Simulation summary

## MnSnCl6 (R3, #146)
DFT (LDA) results
cell volume (hexagonal axes, Z = 3): 553.9 Å³

## FeWS2Se2 (C2/m, #12)
rVV10 results
cell volume (Z = 2): 234.7 Å³

## Be2Zn3S4Se (I-4m2, #119)
DFT (r2SCAN) results
unit cell volume (20 atoms): 360.3 Å³

## CrMoNi8 (P4/m, #83)
DFT (r2SCAN) results
volume of the conventional unit cell: 109.1 Å³
number of atoms in the cell: 10
volume per atom: 10.91 Å³